First-principles data

TbCr2Si2 in I4/mmm, tetragonal was studied in r2SCAN meta-GGA, where its elastic constant C<sub>11</sub> equals 159 GPa, its elastic constant C<sub>12</sub> equals 77.4 GPa, its elastic constant C<sub>13</sub> equals 57.1 GPa, its elastic constant C<sub>33</sub> equals 220 GPa, its elastic constant C<sub>44</sub> equals 90.4 GPa and its elastic constant C<sub>66</sub> equals 75.1 GPa. Within HSE06 + SOC, CuLi<sub>2</sub>As in P6<sub>3</sub>/mmc, #194 is found to have a Seebeck coefficient S of the undoped material at 300 K of 29 uV/K, a Seebeck coefficient S of the undoped material at 600 K of 42 uV/K and a Seebeck coefficient S of the undoped material at 900 K of 45 uV/K. Within r2SCAN+rVV10, Fe(110) deposited on MnP-type NiSi(011) (remark: this method failed its lab check) is found to have a work of interfacial separation per unit area of 3.57 J/m2, an adhesion work (no more than twice the surface energy of the metal) of 3.57 J/m2 and a contact angle of 75 degrees. Sr2CaP2 in Cmc21 was studied in r2SCAN+rVV10, where its EFG tensor eigenvalue V<sub>zz</sub> for Ca equals 1.59 ×10²¹ V/m², its electric field gradient asymmetry η at the calcium nucleus equals 0.06, its magnitude of the Ca quadrupole coupling constant equals 1.57 MHz and its highest ν<sub>NQR</sub>(Ca) equals 0.336 MHz.